{"compound": "Ba4Fe3Se10 (barium iron selenide)", "space_group": "P21/c", "system": "(010) facet, Se-terminated, with half a plane of Fe, Se, Se, Ba, Ba and FeSe2 beneath", "method": "r2SCAN+rVV10", "outer atoms move out from slab middle (Se) [Å]": -0.12}
{"compound": "intermetallic V2WRh5", "space_group": "Pbam", "method": "DFT-r2SCAN", "nearest neighbours (V–Rh) [Å]": 2.65, "nearest neighbours (W–Rh) [Å]": 2.66}
{"compound": "diopside (CaMgSi2O6)", "space_group": "C2/c", "system": "N on O's site, site 8f at 0.15 0.02 0.0", "method": "r2SCAN with HSE06 band edges", "transition level above valence band (0/-1) [eV]": 2.22, "transition level below conduction band (0/-1) [eV]": 4.79}
{"compound": "Cu2GeTe2Se", "space_group": "Cmc21", "method": "r2SCAN+rVV10", "resistivity times mean free path along worst axis [×10⁻¹⁶ Ω m²]": 895}
{"compound": "AgRbPS3", "space_group": "P-1", "method": "DFT-r2SCAN", "density [g/cm³]": 3.31, "energy above competing phases [meV/atom]": -21, "cohesive energy [eV/atom]": 3.36}
{"compound": "BaRhZn2", "space_group": "Cmcm", "method": "DFT-r2SCAN", "volume [Å³ per atom]": 23}
{"compound": "intermetallic Sr3In2Bi4", "space_group": "C2/c", "method": "r2SCAN+rVV10", "nearest neighbours (In–Bi) [Å]": 2.89, "nearest neighbours (Sr–Bi) [Å]": 3.28}
{"compound": "ZnGdCsTeSe2", "space_group": "Cmcm", "method": "r2SCAN+rVV10", "distance to the next valence band of its spin [eV]": 0.07}
{"compound": "dicalcium stannate", "space_group": "Pbam", "system": "vacant O site, Wyckoff position 4g (0.23, 0.05, 0), chemical potential limit giving the lowest defect formation energy", "method": "r2SCAN with HSE06 band edges", "remark": "further charges may be stable", "formation energy with Fermi level at valence band top (charge +2) [eV]": -3.79, "formation energy with Fermi level at valence band top (charge +1) [eV]": -1.01, "formation energy with Fermi level at valence band top (charge 0) [eV]": 2.04}
{"compound": "GeSi5N8", "space_group": "F-43m", "system": "at p = 4 GPa", "method": "DFT-PBEsol", "lowest optical phonon at the zone centre (negative if imaginary) [cm⁻¹]": 285.5, "mean lattice thermal conductivity at 300 K [W/(m K)]": 90.30, "mean lattice thermal conductivity at 300 K with a single isotope of each element [W/(m K)]": 96.84}
{"compound": "vanadium(II) sulfide(11-20) surface", "space_group": "P63/mmc", "system": "S-terminated, with V beneath", "method": "DFT-r2SCAN", "moment within spheres of topmost atoms (V) [μB]": 2.03}
{"compound": "intermetallic Sr2CuAg2", "space_group": "C2/m", "method": "DFT-r2SCAN", "elastic constant (C46) [GPa]": 0.3}
{"compound": "Ba2TiS4", "space_group": "Pnma", "system": "interstitial Ti", "method": "r2SCAN+rVV10 with HSE06 band edges", "remark": "From another starting structure this defect rearranged the whole cell, so a lower form exists, its energies are upper limits, and its levels may be wrong", "unpaired electrons (charge +4)": 0.00, "unpaired electrons (charge +3)": 1, "unpaired electrons (charge -1)": 1}
{"compound": "intermetallic ZrCoNiIn", "space_group": "F-43m", "method": "DFT-r2SCAN", "volume [Å³ per atom]": 16}
{"compound": "alpha-diboron trioxide", "method": "DFT-r2SCAN", "energy above hull [meV/atom]": 0.0, "cohesive energy [eV/atom]": 6.72, "density [g/cm³]": 2.52, "experiment": "cohesive energy 6.4718 eV per atom (hexagonal, 0 K), density 2.56 g/cm³ (B2O3-I (hexagonal))"}
{"compound": "Pd7BiTe2", "space_group": "I4/mmm", "method": "DFT-r2SCAN", "elastic constant (C11) [GPa]": 159, "elastic constant (C12) [GPa]": 86.4, "elastic constant (C13) [GPa]": 118, "elastic constant (C33) [GPa]": 143, "elastic constant (C44) [GPa]": 34.1, "elastic constant (C66) [GPa]": 5.7}
{"compound": "Sr2ZnAsP", "space_group": "Cmc21", "system": "at 300 K", "method": "r2SCAN+rVV10", "median speed (heat carriers along the worst direction) [km/s]": 1.7, "median lifetime (heat carriers along the worst direction) [ps]": 3.9}
{"compound": "AlAgGe2O6", "space_group": "C2/c", "system": "vacant Ge site, atomic chemical potentials pinned by the products of host decomposition", "method": "r2SCAN with HSE06 band edges", "remark": "further charges may be stable", "formation energy with Fermi level at valence band top (charge +1) [eV]": 4.89, "formation energy with Fermi level at valence band top (charge 0) [eV]": 5.08, "formation energy with Fermi level at valence band top (charge -1) [eV]": 6.59, "formation energy with Fermi level at valence band top (charge -2) [eV]": 7.14, "formation energy with Fermi level at valence band top (charge -3) [eV]": 9.35, "formation energy with Fermi level at valence band top (charge -4) [eV]": 12.68}
{"compound": "WTiMo2Te8", "space_group": "Pmm2", "system": "at 1 GPa", "method": "LAK", "density of states within about 0.4 eV of the Fermi level [states/eV per atom]": 0.401}
{"compound": "HgZn4S3Se2", "space_group": "Imm2", "method": "PET-OMat-S (machine-learned potential)", "remark": "without LO-TO splitting", "highest zone-center phonon [cm⁻¹]": 294}
{"compound": "BaMgCdPAs", "space_group": "Cmc21", "method": "DFT-r2SCAN", "formation energy [eV per atom]": -0.9}
{"compound": "GeSi5", "space_group": "P3m1", "system": "+2.4% uniaxial strain along [11-20]", "method": "DFT-PBEsol", "calculated band gap [eV]": 0.0}
{"compound": "Si5C3", "space_group": "R3m", "system": "+1% uniaxial strain along [0001]", "method": "DFT-r2SCAN", "lowest optical phonon at the zone centre (negative if imaginary) [cm⁻¹]": 109.2}
{"compound": "LiTlSe2O8", "space_group": "C2/m", "method": "r2SCAN + spin-orbit coupling", "valence spin splitting [meV]": 0.00, "valence spin splitting coefficient α [eV Å]": 0.00, "conduction spin splitting [meV]": 0.00, "conduction spin splitting coefficient α [eV Å]": 0.00}